crystal	symmetry	case	functional	remark	result
Al3Ag2Ca	P6/mmm, hexagonal	-	r2SCAN meta-GGA	-	maximum ρλ over the transport axes 16.5 ×10⁻¹⁶ Ω m²
AlN	-	migration of the S interstitial, q=-2	RPA+ on HSE06's orbitals	r2SCAN's barrier changed by +0.35 eV from the smaller supercell to the larger, so it may not be converged in the cell's size; r2SCAN's value in the smaller cell, where this and the later corrections are taken, differs from the larger cell's by 0.38 eV; this method missed its lab check	migration barrier in the (0 0 1) plane 1.18 eV